First-principles data

Au2(SeO3)2(SeO4) in Cmc21, orthorhombic by r²SCAN with independent particles and HSE06's gap, at 589 nm => birefringence at 589 nm (if below the direct band gap) 0.257, n at 589 nm (for ħω < direct E_g) 2.09
rock-salt TlBr in Fm-3m by r²SCAN with independent particles and HSE06's gap, at 589 nm => birefringence at 589 nm (if below the direct band gap) 0.000, n at 589 nm (for ħω < direct E_g) 2.28